{"formula": "ScFeNiAl", "sg": "F-43m", "xc": "r²SCAN", "lightness (L*)": 75, "colour parameter a*": 5, "color parameter b*": 3, "colour coordinate C* (CIELAB)": 5}
{"formula": "Ba3Pb2(BO3)3Br(011) surface", "sg": "C2221", "xc": "r²SCAN", "E_surf [J m⁻²]": 0.57}
{"formula": "YRhBN", "sg": "P4/nmm", "xc": "r²SCAN", "interband contribution to ε2 at 3 eV": 10, "interband contribution to ε2 at 5 eV": 6.6}
{"formula": "Y5Co2Bi", "sg": "I4/mcm", "xc": "r²SCAN", "calculated energy gap [eV]": 0.00}
{"formula": "Ca3Ga2Si3O12", "sg": "Ia-3d", "xc": "the Bethe-Salpeter equation (on r²SCAN's bands)", "BSE binding energy of the lowest singlet exciton [eV]": 0.549, "singlet–triplet energy gap ΔEST [meV]": 68.2, "energy of the first non-dark singlet exciton relative to the lowest singlet [meV]": 87}
{"formula": "Cs3TlGe2O7", "sg": "C2/c", "xc": "r²SCAN", "average QTAIM atomic volume of Cs [Å³]": 36.4, "average QTAIM atomic volume of Tl [Å³]": 18.5, "average QTAIM atomic volume of Ge [Å³]": 8.1, "average QTAIM atomic volume of O [Å³]": 18.0}
{"formula": "ordered In0.25Al0.75Sb", "sg": "Pmn21", "xc": "HSE06+D3", "calculated direct gap Eg^dir [eV]": 1.50, "bandgap calculated with spin–orbit coupling (SOC) [eV]": 1.19, "D_calc [g/cc]": 4.84, "formation energy with respect to competing phases [meV per atom]": 9}
{"formula": "niobium tin carbide MAX phase", "sg": "P63/mmc", "xc": "r²SCAN", "elastic constant C33 [GPa]": 267, "elastic constant C44 [GPa]": 105, "elastic constant C66 [GPa]": 79.0}
{"formula": "LaOBr/HfS2 vdW heterojunction", "xc": "r²SCAN+rVV10 with HSE06 band edges", "band offset CBM(top layer) − CBM(bottom layer) [eV]": 2.52}
{"formula": "LiInP2O7", "sg": "P21", "case": "at 600 K", "xc": "r²SCAN", "phonon frequency below which 50% of the heat is carried for a grain size of 100 nm [cm-1]": 55, "phonon frequency below which 90% of the heat is carried for a grain size of 100 nm [cm-1]": 255}
{"formula": "SrGaIrO5", "sg": "C2/c", "xc": "r²SCAN and PBEsol+U", "frequency of the most intense IR-active phonon [cm-1]": 583, "integrated molar absorption coefficient of the strongest IR band [km/mol]": 1661, "total IR intensity [km/mol]": 9736, "highest polar longitudinal optical phonon frequency [cm-1]": 741}
{"formula": "C10H11CoNO8", "sg": "P21", "xc": "r²SCAN+rVV10", "shear elastic modulus [GPa]": 16.9, "Young's modulus E [GPa]": 42.9, "Poisson's ratio σ": 0.27, "D_calc [g/cc]": 2.06, "bulk modulus of elasticity [GPa]": 27.0, "AU": 2.0}
{"formula": "V2Ir9Cu", "sg": "P4/mmm", "xc": "r²SCAN", "ρλ along the worst axis [×10⁻¹⁶ Ω m²]": 17.2}
{"formula": "barium orthotellurate (Ba3TeO6)", "sg": "Fm-3m", "xc": "r²SCAN", "average electron effective mass [mₑ]": 0.42}
{"formula": "Hf4ZnC2", "sg": "Cmcm", "xc": "r²SCAN", "N(EF) including spin-orbit coupling [per eV per atom]": 0.38, "E_coh (SOC) [eV atom⁻¹]": 6.55}
{"formula": "C12H8AgN5Se3", "sg": "C2", "xc": "HSE06+D3(BJ)", "remark": "doubtful: it includes the strain energy of another functional's geometry", "formation energy [eV atom⁻¹]": 0.20}
{"formula": "α-germanium monosulfide", "xc": "HSE06+D3", "formation energy [eV atom⁻¹]": -0.32, "expt.": "formation enthalpy -69 kJ/mol (298 K)"}
{"formula": "calcium stannate (CaSnO3)", "sg": "Pnma", "case": "vacant Ca site (Va_Ca), defect formation energy minimized over growth conditions", "xc": "r²SCAN with HSE06 band edges", "remark": "further charges may be stable", "ΔEf(q = +4) with the Fermi energy at the VBM [eV]": 2.23, "ΔEf(q = +2) with the Fermi energy at the VBM [eV]": 1.79, "ΔEf(q = +1) with the Fermi energy at the VBM [eV]": 3.39, "ΔEf(q = 0) with the Fermi energy at the VBM [eV]": 4.60, "ΔEf(q = -1) with the Fermi energy at the VBM [eV]": 5.46, "ΔEf(q = -2) with the Fermi energy at the VBM [eV]": 7.20}
{"formula": "Pb2Bi2S5", "case": "sheet, two monolayers stacked with a 180° twist, sulfur above deeper-lying sulfur", "xc": "sX-LDA", "calculated minimum direct band gap [eV]": 0.976}
{"formula": "Mn2Si", "sg": "Pnma", "xc": "r²SCAN", "Si atomic magnetic moment μ(Si) [Bohr magnetons]": -0.15}
{"formula": "film of trigonal MgBe2N2 (0001) on rhombohedral B6P (0001)", "xc": "r²SCAN+rVV10", "work of separation [J m⁻²]": 0.42, "closest atomic contact across the interface [Å]": 1.58, "potential step due to the interface dipole [eV]": -5.46}
{"formula": "titanium digermanide (TiGe2)", "sg": "Cmcm", "xc": "r²SCAN", "formation energy [eV atom⁻¹]": -0.40}
{"formula": "ZnS", "sg": "P3m1", "xc": "r²SCAN", "thermal pressure coefficient along the a axis at 300 K [MPa/K]": 1.7, "compressive thermal stress along b per unit temperature rise in a fixed cell at 300 K [MPa/K]": 1.7, "thermal pressure coefficient along the c axis at 300 K [MPa/K]": 1.7}
{"formula": "SrPtSn2Ge", "sg": "I4mm", "xc": "PBEsol", "lowest zone-center optical phonon frequency (negative if imaginary) [cm-1]": 70.68}